Ga$_{2}$Al$_{2}$SnO$_{8}$ in C2/m
functional: GGA-PBEsol
cell volume (26 atoms): 286.5 Å³

KScIn2Br6 in R3
functional: HISS+SOC
cell volume (hexagonal axes, Z = 3): 1100 Å³

Ca$_{8}$Au$_{2}$Bi in C2/m
functional: r²SCAN
unit cell volume (Z = 2): 718.3 Å³
volume per atom: 32.65 Å³

LaYNb$_{2}$O$_{8}$ in C2
functional: GGA-PBEsol
cell volume V (Z = 2): 306.5 Å³
volume per atom: 12.77 Å³

Hg$_{3}$Zn$_{2}$CdS$_{3}$Se$_{3}$ in Cm
functional: HSE
unit-cell volume (Z = 2): 611.1 Å³

DyLaNi$_{10}$ in Immm
functional: GGA-PBE
cell volume: 332.4 Å³
number of atoms in the cell: 24

Na$_{4}$TlI$_{5}$ in Immm
functional: GGA-PBEsol
unit cell volume: 694.9 Å³
number of formula units Z: 2
volume per atom: 34.74 Å³

Zr4CoPdP2 in Pm
functional: r²SCAN
cell volume (Z = 1): 139.7 Å³
volume per atom: 17.46 Å³